First-principles data

Formula  Symmetry  System  Functional  Result
La3Ag  Imm2  -  r2SCAN meta-GGA  energy above hull 28 meV/atom; cohesive energy 3.77 eV/atom; states at Fermi level 0.94 per eV per atom; unenhanced Sommerfeld coefficient 8.84 mJ/(mol K²); density 6.79 g/cm³
La4GePTe2  P2/m  -  r2SCAN+rVV10  energy above hull 0.0 meV/atom; cohesive energy 5.40 eV/atom; states at Fermi level 0.31 per eV per atom; unenhanced Sommerfeld coefficient 5.92 mJ/(mol K²); density 6.03 g/cm³; formation energy with spin-orbit coupling -1.711 eV/atom
WFe2Ni6  C2/m  -  r2SCAN meta-GGA  energy above hull 155 meV/atom; cohesive energy 4.99 eV/atom; states at Fermi level 0.90 per eV per atom; unenhanced Sommerfeld coefficient 19.08 mJ/(mol K²); density 10.57 g/cm³; formation energy with spin-orbit coupling 0.041 eV/atom
NdMo6S8  R-3  -  r2SCAN meta-GGA  energy above hull 0.0 meV/atom; states at Fermi level 0.40 per eV per atom; unenhanced Sommerfeld coefficient 14.0 mJ/(mol K²); density 5.82 g/cm³
Hf4NiSi  I422  -  r2SCAN meta-GGA  energy above hull 54 meV/atom; cohesive energy 6.30 eV/atom; states at Fermi level 0.98 per eV per atom; unenhanced Sommerfeld coefficient 13.86 mJ/(mol K²); density 12.14 g/cm³; formation energy with spin-orbit coupling -0.513 eV/atom
PdNi2Ga  P4/mmm  -  PBEsol+DMFT  electronic heat capacity coefficient γ 25.824 mJ/(mol K²)
Sc2ZnAl2  P4/mbm  -  r2SCAN meta-GGA  energy above hull 63 meV/atom; cohesive energy 3.76 eV/atom; states at Fermi level 0.38 per eV per atom; unenhanced Sommerfeld coefficient 4.50 mJ/(mol K²); density 3.65 g/cm³
LaRh2Ga2  I4/mmm  -  r2SCAN meta-GGA  energy above hull 0.0 meV/atom; cohesive energy 5.00 eV/atom; states at Fermi level 0.43 per eV per atom; unenhanced Sommerfeld coefficient 5.05 mJ/(mol K²); density 8.54 g/cm³
Zr3Ti2Zn3  Immm  -  r2SCAN meta-GGA  energy above hull 34 meV/atom; cohesive energy 4.06 eV/atom; states at Fermi level 0.57 per eV per atom; unenhanced Sommerfeld coefficient 10.80 mJ/(mol K²); density 6.43 g/cm³
ScCu  Pnma  -  r2SCAN meta-GGA  energy above hull 26 meV/atom; cohesive energy 4.21 eV/atom; states at Fermi level 0.76 per eV per atom; unenhanced Sommerfeld coefficient 3.56 mJ/(mol K²); density 5.11 g/cm³
PdCu9Au2  P4/mmm  -  r2SCAN meta-GGA  energy above hull 0.0 meV/atom; cohesive energy 3.90 eV/atom; states at Fermi level 0.22 per eV per atom; unenhanced Sommerfeld coefficient 6.1 mJ/(mol K²); density 11.6 g/cm³; formation energy with spin-orbit coupling -0.075 eV/atom
Zr3ZnAl3  C2/m  -  r2SCAN meta-GGA  energy above hull 75 meV/atom; cohesive energy 4.65 eV/atom; states at Fermi level 0.54 per eV per atom; unenhanced Sommerfeld coefficient 8.89 mJ/(mol K²); density 5.30 g/cm³
HgBeSe2  Pna21  -  PET-MAD, harmonic, at constant volume, on a structure that the potential relaxed and DFT didn't  harmonic heat capacity at 298 K by a learned potential 88.8 J/(mol K)
(010)-oriented Sc2NiAs surface  Amm2  5.5 Å thick layer  PBEsol+DMFT  electronic heat capacity coefficient γ 14.508 mJ/(mol K²)
Sr3YNi2O8  Amm2  -  r2SCAN+U  energy above hull 31 meV/atom; states at Fermi level 0.07 per eV per atom; unenhanced Sommerfeld coefficient 2.2 mJ/(mol K²); density 5.71 g/cm³
ordered Mo2Sn0.5Ge0.5C  P-6m2  -  r2SCAN meta-GGA  energy above hull 117 meV/atom; cohesive energy 5.63 eV/atom; states at Fermi level 0.56 per eV per atom; unenhanced Sommerfeld coefficient 5.32 mJ/(mol K²); density 8.87 g/cm³; formation energy with spin-orbit coupling -0.018 eV/atom
CsHoSiS4  P212121  -  r2SCAN+rVV10  vibrational entropy (50 K) 34.3 J/(mol K); vibrational entropy (100 K) 85.4 J/(mol K); vibrational entropy (200 K) 166.6 J/(mol K); vibrational entropy (298 K) 225.4 J/(mol K); vibrational entropy (600 K) 338.8 J/(mol K); vibrational entropy (1000 K) 426.3 J/(mol K)
NiPt3B  C2/m  -  r2SCAN meta-GGA  energy above hull 89 meV/atom; cohesive energy 5.71 eV/atom; states at Fermi level 0.70 per eV per atom; unenhanced Sommerfeld coefficient 8.25 mJ/(mol K²); density 16.77 g/cm³; formation energy with spin-orbit coupling -0.121 eV/atom
MgNiBN  P4/nmm  -  r2SCAN meta-GGA  energy above hull 65 meV/atom; cohesive energy 5.06 eV/atom; states at Fermi level 0.12 per eV per atom; unenhanced Sommerfeld coefficient 1.16 mJ/(mol K²); density 4.51 g/cm³
Zr2Cu2In  Cmmm  -  r2SCAN meta-GGA  energy above hull 46 meV/atom; cohesive energy 4.61 eV/atom; states at Fermi level 0.53 per eV per atom; unenhanced Sommerfeld coefficient 6.20 mJ/(mol K²); density 7.77 g/cm³
TiFeIr2  P4/mmm  -  r2SCAN meta-GGA  energy above hull 11 meV/atom; cohesive energy 6.54 eV/atom; states at Fermi level 0.69 per eV per atom; unenhanced Sommerfeld coefficient 6.48 mJ/(mol K²); density 14.53 g/cm³; formation energy with spin-orbit coupling -0.632 eV/atom
ordered AgTe0.5S1.5  C2/c  -  r2SCAN meta-GGA  energy above hull 60 meV/atom; cohesive energy 2.84 eV/atom; states at Fermi level 0.03 per eV per atom; unenhanced Sommerfeld coefficient 0.24 mJ/(mol K²); density 5.92 g/cm³; formation energy with spin-orbit coupling -0.023 eV/atom
MoRh6Ga  P4/mmm  -  r2SCAN meta-GGA  energy above hull 6 meV/atom; cohesive energy 5.46 eV/atom; states at Fermi level 0.68 per eV per atom; unenhanced Sommerfeld coefficient 12.88 mJ/(mol K²); density 11.68 g/cm³
TaS4  C2/c  -  r2SCAN+rVV10  isochoric heat capacity (50 K) 24.0 J/(mol K); isochoric heat capacity (100 K) 55.0 J/(mol K); isochoric heat capacity (200 K) 93.0 J/(mol K); isochoric heat capacity (298 K) 108.0 J/(mol K); isochoric heat capacity (600 K) 120.0 J/(mol K); isochoric heat capacity (1000 K) 123.0 J/(mol K)